Simulation summary

formula; symmetry; system; functional; remark; result; experimental value
A15 V3Pb; -; -; DFT (r2SCAN); -; electronic density of states near the Fermi level (within about 0.2 eV) 1.276 states/eV per atom; -
Ga1 N6 Sc5; #47; -; hybrid DFT (HSE06); -; calculated E_g^dir 1.347 eV; -
Ba2 Cu2 Hf1 S5; #12; -; r²SCAN + spin-orbit coupling; The undoped crystal's own electrons and holes change the coefficient by 10 μV/K or more up to 10¹⁹ per cm³ at 600 K and up to 10²⁰ at 900 K, and the second set's often at heavier doping and lower temperature too. Those values, of which some even have their sign reversed, hang on the gap, and on giving electrons and holes the same relaxation time. r2SCAN usually makes a gap too narrow. HSE06 gives these bands a gap of 1.07 eV; "Seebeck coefficient S of the undoped material in its most conductive direction at room temperature -186 μV/K; Seebeck coefficient S of the undoped material in its most conductive direction at 600 K -200 μV/K; Seebeck coefficient S of the undoped material in its most conductive direction at 900 K -199 μV/K; Seebeck coefficient α without doping (second most conductive axis, T = 300 K) -257 μV/K; Seebeck coefficient α without doping (second most conductive axis, T = 600 K) -42 μV/K; Seebeck coefficient α without doping (second most conductive axis, T = 900 K) 62 μV/K"; -
Cr1 F6 Ni1 Tl2; #139; -; r²SCAN+U shifted to the HSE06 gap; -; "refractive index extrapolated to infinite wavelength 1.86; clamped-ion dielectric permittivity ε(∞) 3.44; refractive index at 589 nm 1.93; zero-frequency electronic birefringence Δn(0) 0.071; birefringence at a wavelength of 589 nm 0.140; absorption threshold for vertical transitions at α = 1 μm⁻¹ 2.81 eV"; -
Al3 N1 O3; #166; -; DFT (r2SCAN); without LO-TO splitting; highest Γ-point phonon frequency 882 cm^-1; -
Sr6Se5S; C2/m; holes; HSE06 + spin-orbit coupling; -; "Seebeck coefficient (1e+18 cm⁻³ doping, 300 K) 503 μV/K; Seebeck coefficient (1e+19 cm⁻³ doping, 300 K) 307 μV/K; Seebeck coefficient (1e+20 cm⁻³ doping, 300 K) 131 μV/K; Seebeck coefficient (1e+21 cm⁻³ doping, 300 K) 39 μV/K"; -
1T-VTe2; P-3m1; +0.5% uniaxial strain along [0001]; rev-vdW-DF2; -; "length of lattice vector a 3.613 angstrom; lattice constant c 6.583 angstrom; mass per unit volume 6.832 g/cm^3; average nearest-neighbor distance 2.695 angstrom; shortest Te nearest-neighbour distance 2.695 angstrom; longest Te bond length in the first coordination shell 2.695 angstrom"; unstrained VTe2 (CdI2 type, P-3m1): a = 3.689, c = 6.405 Å
monoclinic indium(II) selenide; -; -; GW (G₀W₀@r²SCAN); -; calculated E_g 1.72 eV; InSe (γ, R3m): band gap 1.26 eV (single crystal, 300 K, direct)
AgInGeSe4; I-4; -; r²SCAN+rVV10; without LO-TO splitting; highest Γ-point phonon frequency 277 cm^-1; -
zinc metagermanate (ZnGeO3); #62; at 600 K; DFT (r2SCAN); -; "percentage ratio of third-order to harmonic forces under classical thermal sampling 19; 100 × τ_4ph⁻¹/τ_total⁻¹ for heat-carrying modes 24; off-diagonal contribution to lattice thermal conductivity in percent 29"; -
C2 Hf1 W2; #71; -; hybrid DFT (HSE06); -; mean atomic volume 12.8 Å³ per atom; -
ordered Sc0.8Al0.2N; #87; -; DFT (PBEsol); -; mean atomic volume 10.7 Å³ per atom; -
silver tetracyanoborate (AgBC4N4); #215; -; WC; -; mean atomic volume 18.6 Å³ per atom; -
Sr2Pt4BiAs3; P-4m2; -; DFT (r2SCAN); -; "strontium electric field gradient (V_zz) 1.50 ×10²¹ V/m²; EFG asymmetry (Sr) 0.05; Sr NQCC (absolute value) 11.1 MHz; Sr NQR frequency ν_NQR (highest line) 1.85 MHz; bismuth electric field gradient (V_zz) -40.3 ×10²¹ V/m²; EFG asymmetry (Bi) 0.00"; -
Cr3 Mn2 Na1 S8; #160; -; DFT (r2SCAN); -; net magnetization 0.50 Bohr magnetons per atom; -
Al1 Cs8 O4; #121; wavelength: 555, thickness: 200; DFT (r2SCAN); -; "a* value 2; CIELAB b* -16; C*_ab 16; solar absorptance of a flat surface 76 %; light transmittance τ_v of a layer of thickness 200 nm under daylight illumination 53 %; hyperbolic bandwidth 0.00 eV"; -
Pm-3m TiRe(100) on Pnma GeS(100); -; -; r²SCAN+rVV10; -; "d_min (film–substrate) 2.35 angstrom; interface dipole (ID) 0.512 eV"; -
Cl4 Hg1 Tl1 V1; #11; -; r²SCAN+U+rVV10; -; "distance to the convex hull 175 meV atom⁻¹; mass per unit volume 4.74 g/cm^3; DFT+SOC formation energy -1.024 eV per atom"; -
germanium monoarsenide (GeAs); #160; -; r²SCAN+rVV10; -; "unscreened plasma frequency 0.51 eV; rms Fermi velocity ⟨v_F²⟩^(1/2) 3.21 ×10⁵ m/s; resistivity–mean free path product (ρλ) 646 ×10⁻¹⁶ Ω m²; minimum plasma energy ħω_p 0.41 eV; maximum Drude plasma frequency 0.67 eV; ρλ along the most favorable axis 416 ×10⁻¹⁶ Ω m²"; -
Nd2S3(100) on top of Ca3PN(110); -; -; r²SCAN+rVV10; -; "separation work 0.95 J/m2; d_min (film–substrate) 2.22 angstrom"; -
Mn1 O4 U1; #74; V_U^{×}, 24-atom cell; DFT (PBEsol); doubtful: the moment doesn't fit the electron count, so bands are partly filled on this k-mesh; "total spin magnetic moment of the cell 13.33 μB; largest local magnetic moment (spin contribution) 3.107 μB"; -
F5 O7 V4; #1; -; r²SCAN+U; -; "minimum V–O interatomic distance 1.60 angstrom; minimum V–F interatomic distance 1.85 angstrom"; -
Mg1 N2 Zn2; #164; Fe_Mg; r²SCAN with HSE06 band edges; further charges may be stable; transition level ε(1+/0) measured from the VBM 1.19 eV; -
MoSe2/phosphorene bilayer; -; -; r²SCAN+rVV10 with HSE06 band edges; this method failed a lab check: barrier for holes; hole barrier from phosphorene into MoSe2 0.238 eV; -